compound & space group & case & theory & remark & result \\
\hline
(100)-oriented RbF·H₂O surface & Pnma, No. 62 & Rb-terminated, with F beneath & r²SCAN & - & surface formation energy 0.32 J/m² \\
dinickel nitride (Ni₂N) & Pnnm, No. 58 & (111) surface plane & r²SCAN & - & surface formation energy 0.91 J/m² \\
Mg₆Ti₃O₅N₄ & P-3m1, No. 164 & - & r²SCAN & - & mass density 4.15 g/cc; decomposition energy ΔEd (compound minus competing phases) 6 meV/atom; cohesion energy 5.64 eV per atom; DOS at the Fermi level 0.14 per eV per atom \\
SrCa₂(PO₄)₂ & R-3m, No. 166 & n-type carriers & r²SCAN + spin-orbit coupling & - & Seebeck coefficient at 600 K and a carrier concentration of 1e+18 cm⁻³ -704 uV/K; Seebeck coefficient at 600 K and a carrier concentration of 1e+19 cm⁻³ -505 uV/K; Seebeck coefficient at 600 K and a carrier concentration of 1e+20 cm⁻³ -308 uV/K; Seebeck coefficient at 600 K and a carrier concentration of 1e+21 cm⁻³ -126 uV/K \\
Ca₂Ga₂O₅ & Ima2, No. 46 & - & GGA-PBEsol & - & lattice constant a 14.50 angstrom; b 5.576 angstrom; unit cell dimension c 5.353 angstrom; mass density 4.598 g/cc; average nearest-neighbor distance 1.971 angstrom; average nearest-neighbor distance around Ca (CN = 7) 2.438 angstrom \\
CaLaCrTiO₆ & Pc, No. 7 & - & r²SCAN + spin-orbit coupling & - & orbital magnetic moment of chromium with spins along the b axis -0.025 Bohr magnetons \\
Cu2InF6 & Pnnm & - & r²SCAN & may be too low, without LO-TO splitting & upper limit of the phonon spectrum 506 cm⁻¹ \\
C₆H₈Cl₂N₂O₂Zn & Pc, No. 7 & n-type carriers & r²SCAN + spin-orbit coupling & The electrons are so heavy that they may hop rather than move in bands, which the calculation assumes & maximum PF/τ at room temperature 3.4 ×10¹⁰ W/(m K² s); maximum PF/τ at 600 K 2.6 ×10¹⁰ W/(m K² s); maximum PF/τ at 900 K 2.3 ×10¹⁰ W/(m K² s) \\
MgMnZrS₄ & Imma, No. 74 & - & r²SCAN & - & largest sphere-integrated spin magnetic moment 4.32 Bohr magnetons; energy of the lowest competing magnetic order relative to the lowest altermagnetic order -9.7 meV per magnetic atom \\
C19H15NO3S & P-1 & - & r²SCAN+rVV10 & - & calculated minimum direct energy gap 1.93 eV \\
Hf₂Co₂Ir & P4/mbm, No. 127 & - & r²SCAN + spin-orbit coupling & - & magnetocrystalline anisotropy constant 2.32 MJ/m³; E_MAE 0.55 meV per magnetic atom \\
Ba2Ag2AsP & P-6m2 & electrons & r²SCAN + spin-orbit coupling & The undoped crystal's own electrons and holes change the coefficient by 10 μV/K or more up to 10¹⁹ per cm³ at 600 K and up to 10¹⁹ at 900 K, and the second set's often at heavier doping and lower temperature too. Those values, of which some even have their sign reversed, hang on the gap, and on giving electrons and holes the same relaxation time. r2SCAN usually makes a gap too narrow. HSE06 gives these bands a gap of 0.74 eV & maximum PF/τ at room temperature 21 ×10¹⁰ W/(m K² s); maximum PF/τ at 600 K 60 ×10¹⁰ W/(m K² s); maximum PF/τ at 900 K 97 ×10¹⁰ W/(m K² s) \\
Rb₂LiGaF₆ & R-3m, No. 166 & - & HSE06 & - & calculated bandgap energy 8.89 eV \\
UVSe₃ & Pnma, No. 62 & - & r²SCAN & - & hole eff. mass (c direction) 2.0 m0; effective mass of holes in the a direction 2.0 m0; hole mass along the b-axis 2.2 m0 \\
(010)-oriented BaPb surface & Cmcm, No. 63 & - & r²SCAN & - & electron work function 1.92 eV \\
RuP₃O₉ & P-1, No. 2 & - & r²SCAN and HSE06 & - & low-frequency dielectric constant 4.8 \\
Sc₅O₅N & C2/m, No. 12 & - & r²SCAN & - & unscreened Drude plasma frequency ħω_p 4.27 eV; smallest principal value of unscreened ħω_p 3.59 eV; energy of the lowest-lying plasmon 2.40 eV; above-plasmon transparency window width 1.78 eV; LSPR quality factor −ε′/ε″ (λ = 633 nm) 0.99; solar absorptance αs (opaque) 47 % \\
CsRbCdFeH₆ & P3m1, No. 156 & using the CsRbMgFeH₆ cell parameters & HSE06 & - & C33 179.9 GPa; C44 4.94 GPa; VRH Poisson's ratio 0.294 \\
CIPSe (CuInP₂Se₆) & P-31c, No. 163 & - & HSE06 & - & calculated bandgap energy 1.27 eV \\
Mg₃Rh₄Bi & R-3m, No. 166 & - & r²SCAN & - & N_4d(EF) of Rh in states/(eV·Rh atom) 0.33; N_6s(EF) of Bi in states/(eV·Bi atom) 0.039; N_6p(EF) of Bi in states/(eV·Bi atom) 0.16 \\
pucherite (bismuth vanadate) & - & O vacancy, 8d site (0.15, 0.31, 0.04) & r²SCAN with HSE06 band edges & further charges may be stable & unpaired electron count at charge +2 0.00; unpaired electron count at charge +1 1; unpaired electron count at charge 0 0.00 \\
Nd₂Ta₂O₇Cl₂ & C2/m, No. 12 & calculated at 300 K & r²SCAN & - & lattice thermal conductivity 6.4 W/m·K; κL (isotopically pure) 6.5 W/m·K; polycrystalline lattice thermal conductivity (100 nm grain size) 4.6 W/m·K; thermal diffusivity of the lattice 2.8 mm²/s; volumetric specific heat at constant volume 2.27 MJ/(m³ K); heat-capacity-weighted phonon–phonon linewidth in per cent of frequency 1.7 \\
NH₄VO(PO₄)·H₂O & P2₁, No. 4 & - & r²SCAN+U+rVV10 and HSE06 & - & wavenumber of the highest-lying longitudinal polar phonon 3549 cm⁻¹ \\
amorphous B0.5Ba0.5O0.91N0.23 on GaN & - & - & r²SCAN with hybrid band edges & a learned potential made the glass; this method failed a lab check: barrier for electrons & conduction-edge offset (insulator relative to the semiconductor) 2.108 eV \\